Li-Au compound Li₃Au₁₃ (Amm2) / linear response in r2SCAN / dimensionless e-ph coupling constant: 0.31